First-principles data

Compound; Space group; Method; Remark; Result
Ti-V-Bi compound Ti₆VBi₂; P6̄2m; DFT-r2SCAN; -; "energy above the convex hull 54 meV atom⁻¹; crystal binding energy relative to isolated atoms 4.26 eV/atom; density of states at the Fermi energy 0.82 per eV per atom; bare Sommerfeld coefficient 17.46 mJ/(mol K²); ρ 7.39 g/cm3; ΔE_f with SOC -0.094 eV/atom"
Ba-Mg-Zn compound Ba₅Mg₂Zn; Pbam; DFT-r2SCAN; -; "energy above the convex hull 44 meV atom⁻¹; crystal binding energy relative to isolated atoms 1.93 eV/atom; density of states at the Fermi energy 0.96 per eV per atom; bare Sommerfeld coefficient 18.00 mJ/(mol K²); ρ 3.72 g/cm3"
lanthanum indium germanide (La₁₁In₆Ge₄); I4/mmm; DFT-r2SCAN; -; "energy above the convex hull 9 meV atom⁻¹; crystal binding energy relative to isolated atoms 4.28 eV/atom; density of states at the Fermi energy 0.63 per eV per atom; bare Sommerfeld coefficient 31.1 mJ/(mol K²); ρ 6.54 g/cm3"
Sr-Ca-Cd-Pb compound SrCaCd₂Pb₂; P3m1; DFT-r2SCAN; -; "energy above the convex hull 2 meV atom⁻¹; crystal binding energy relative to isolated atoms 2.48 eV/atom; density of states at the Fermi energy 0.09 per eV per atom; bare Sommerfeld coefficient 1.32 mJ/(mol K²); ρ 7.28 g/cm3; ΔE_f with SOC -0.554 eV/atom"
TiCoRh4Zn2; P4/mmm; DFT-r2SCAN; -; "energy above the convex hull 38 meV atom⁻¹; crystal binding energy relative to isolated atoms 4.79 eV/atom; density of states at the Fermi energy 0.63 per eV per atom; bare Sommerfeld coefficient 11.76 mJ/(mol K²); ρ 9.99 g/cm3"
Y2AgTe; Cmcm; r²SCAN+rVV10; -; "energy above the convex hull 21 meV atom⁻¹; crystal binding energy relative to isolated atoms 4.52 eV/atom; density of states at the Fermi energy 0.57 per eV per atom; bare Sommerfeld coefficient 5.36 mJ/(mol K²); ρ 6.39 g/cm3; ΔE_f with SOC -0.924 eV/atom"
La₆CO₅; C2/m; DFT-r2SCAN; -; "energy above the convex hull 0.0 meV atom⁻¹; crystal binding energy relative to isolated atoms 6.42 eV/atom; density of states at the Fermi energy 0.34 per eV per atom; bare Sommerfeld coefficient 9.7 mJ/(mol K²); ρ 7.23 g/cm3"
Eu-Au-In compound EuAuIn₂; Cmcm; DFT-r2SCAN; -; "energy above the convex hull 0.0 meV atom⁻¹; crystal binding energy relative to isolated atoms 3.25 eV/atom; density of states at the Fermi energy 0.47 per eV per atom; bare Sommerfeld coefficient 4.44 mJ/(mol K²); ρ 9.81 g/cm3; ΔE_f with SOC -0.672 eV/atom"
Tb-Fe-Ga compound Tb₂FeGa₈; P4/mmm; DFT-r2SCAN; -; "energy above the convex hull 20 meV atom⁻¹; density of states at the Fermi energy 0.32 per eV per atom; bare Sommerfeld coefficient 8.4 mJ/(mol K²); ρ 7.80 g/cm3; non-4f contribution to the total magnetic moment 0.00 μB per formula unit"
CuAu8Ga2; C2/m; DFT-r2SCAN; -; "energy above the convex hull 46 meV atom⁻¹; crystal binding energy relative to isolated atoms 3.41 eV/atom; density of states at the Fermi energy 0.26 per eV per atom; bare Sommerfeld coefficient 6.8 mJ/(mol K²); ρ 14.91 g/cm3; ΔE_f with SOC -0.054 eV/atom"
Pt-Zn-Ga compound Pt₉Zn₂Ga; P4/mmm; DFT-r2SCAN; -; "energy above the convex hull 11 meV atom⁻¹; crystal binding energy relative to isolated atoms 5.13 eV/atom; density of states at the Fermi energy 0.77 per eV per atom; bare Sommerfeld coefficient 21.8 mJ/(mol K²); ρ 18.26 g/cm3; ΔE_f with SOC -0.362 eV/atom"
lanthanum palladium indium germanide (La₂Pd₄InGe₃); P4̄m2; DFT-r2SCAN; -; "energy above the convex hull 13 meV atom⁻¹; crystal binding energy relative to isolated atoms 4.69 eV/atom; density of states at the Fermi energy 0.55 per eV per atom; bare Sommerfeld coefficient 12.9 mJ/(mol K²); ρ 8.52 g/cm3"
holmium iridium silicide (Ho₅Ir₄Si₁₀); P4/mbm; DFT-r2SCAN; 4f levels left out; "energy above the convex hull 20 meV atom⁻¹; density of states at the Fermi energy 0.35 per eV per atom; bare Sommerfeld coefficient 15.6 mJ/(mol K²); ρ 9.30 g/cm3; ΔE_f with SOC -0.950 eV/atom"
Rh-Pt-Zn compound Rh₅PtZn₆; Cmmm; DFT-r2SCAN; -; "energy above the convex hull 2 meV atom⁻¹; crystal binding energy relative to isolated atoms 3.96 eV/atom; density of states at the Fermi energy 0.40 per eV per atom; bare Sommerfeld coefficient 11.2 mJ/(mol K²); ρ 11.37 g/cm3; ΔE_f with SOC -0.479 eV/atom"
barium gold indium germanide (Ba₂Au₄InGe₃); P4̄m2; DFT-r2SCAN; -; "energy above the convex hull 14 meV atom⁻¹; crystal binding energy relative to isolated atoms 3.74 eV/atom; density of states at the Fermi energy 0.42 per eV per atom; bare Sommerfeld coefficient 9.9 mJ/(mol K²); ρ 9.84 g/cm3; ΔE_f with SOC -0.567 eV/atom"
Ti-Co-Rh compound Ti₆CoRh; I4/mmm; DFT-r2SCAN; -; "energy above the convex hull 51 meV atom⁻¹; crystal binding energy relative to isolated atoms 5.09 eV/atom; density of states at the Fermi energy 1.00 per eV per atom; bare Sommerfeld coefficient 18.88 mJ/(mol K²); ρ 6.00 g/cm3"